Ca2BiO2(AsO4) (Cmc21), Ca on Bi's site / r2SCAN with HSE06 band edges / E_ZPL (electron capture, initial charge 0) 3.26 eV / Franck–Condon shift for electron capture at charge 0 1.42 eV / mean phonon energy E_ph for capture of an electron by the 0 charge state 48 meV / lower limit on the Huang–Rhys factor for electron capture by a center of charge 0 29.3 / classical electron capture barrier for charge state 0 0.60 eV / vertical emission energy for radiative electron capture by the 0 state 1.84 eV
Ga2SiSe (I-42d), Pm_Ga / r2SCAN with HSE06 band edges / E_ZPL (electron capture, initial charge +2) 1.21 eV / Franck–Condon shift for electron capture at charge +2 0.32 eV / mean phonon energy E_ph for capture of an electron by the +2 charge state 17 meV / lower limit on the Huang–Rhys factor for electron capture by a center of charge +2 18.5 / classical electron capture barrier for charge state +2 0.61 eV / vertical emission energy for radiative electron capture by the +2 state 0.89 eV
Sr2SnO4 (Cmce), Sr vacancy / r2SCAN with HSE06 band edges / E_ZPL (electron capture, initial charge -1) 3.00 eV / Franck–Condon shift for electron capture at charge -1 1.10 eV / mean phonon energy E_ph for capture of an electron by the -1 charge state 44 meV / lower limit on the Huang–Rhys factor for electron capture by a center of charge -1 25.1 / classical electron capture barrier for charge state -1 0.82 eV / vertical emission energy for radiative electron capture by the -1 state 1.90 eV
ZnP2S6 (C2/c), Li on Zn's site / r2SCAN with HSE06 band edges (remark: further charges may be stable) / E_ZPL (electron capture, initial charge 0) 2.38 eV / Franck–Condon shift for electron capture at charge 0 0.68 eV / mean phonon energy E_ph for capture of an electron by the 0 charge state 37 meV / lower limit on the Huang–Rhys factor for electron capture by a center of charge 0 18.5 / classical electron capture barrier for charge state 0 1.07 eV / vertical emission energy for radiative electron capture by the 0 state 1.70 eV
Lu3Ga5O12 (Ia-3d), Mg_Ga, 16a (0, 0, 0) / r2SCAN with HSE06 band edges (remark: further charges may be stable) / E_ZPL (electron capture, initial charge 0) 4.18 eV / Franck–Condon shift for electron capture at charge 0 1.19 eV / mean phonon energy E_ph for capture of an electron by the 0 charge state 54 meV / lower limit on the Huang–Rhys factor for electron capture by a center of charge 0 22.1 / classical electron capture barrier for charge state 0 1.87 eV / vertical emission energy for radiative electron capture by the 0 state 2.99 eV
orthorhombic carnegieite NaAlSiO4, V_O, 4a (0.24, 0.35, 0.4) / r2SCAN with HSE06 band edges (remark: further charges may be stable) / E_ZPL (electron capture, initial charge +2) 3.55 eV / Franck–Condon shift for electron capture at charge +2 2.82 eV / mean phonon energy E_ph for capture of an electron by the +2 charge state 13 meV / lower limit on the Huang–Rhys factor for electron capture by a center of charge +2 213.5 / classical electron capture barrier for charge state +2 0.05 eV
Na5Hf2F13 (C2/m), Ta on Hf's site / r2SCAN with HSE06 band edges / zero-phonon line energy E_ZPL for capture of a hole by the defect with charge 0 6.31 eV / Franck–Condon shift for hole capture at charge 0 1.57 eV / mean phonon energy of the q → q + 1 hole-capture transition with q = 0 62 meV / lower bound on the electron–phonon coupling strength (Huang–Rhys S) for hole capture at defect charge 0 25.5 / crossing-point barrier for nonradiative multiphonon hole capture by the center in charge state 0 3.56 eV / PL peak position for radiative hole capture by the 0 charge state 4.74 eV
BiTaO4 (Pnna), Cr on Ta's site / r2SCAN with HSE06 band edges / E_ZPL (electron capture, initial charge -1) 2.29 eV / Franck–Condon shift for electron capture at charge -1 1.14 eV / mean phonon energy E_ph for capture of an electron by the -1 charge state 73 meV / lower limit on the Huang–Rhys factor for electron capture by a center of charge -1 15.5 / classical electron capture barrier for charge state -1 0.29 eV / vertical emission energy for radiative electron capture by the -1 state 1.15 eV